Simulation summary

Calculations on InAlPSb [P-4m2] with DFT-PBEsol yield a lowest optical phonon frequency at Γ (imaginary shown as negative) of 46.34 cm⁻¹, an orientation-averaged linear thermal expansion coefficient αL(300 K) of 4.420 ×10⁻⁶ K⁻¹, a Grüneisen parameter at room temperature of 0.563, a molar heat capacity at constant pressure and 300 K of 91.32 J/(mol K) and a 298.15 K entropy of 132.36 J/(mol K).
With DFT-PBEsol, we obtain for MgHf2Sn [P4/mmm] a lowest optical phonon frequency at Γ (imaginary shown as negative) of 123.4 cm⁻¹, an orientation-averaged linear thermal expansion coefficient αL(300 K) of 10.20 ×10⁻⁶ K⁻¹, a Grüneisen parameter at room temperature of 1.545, a molar heat capacity at constant pressure and 300 K of 98.64 J/(mol K) and a 298.15 K entropy of 151.84 J/(mol K).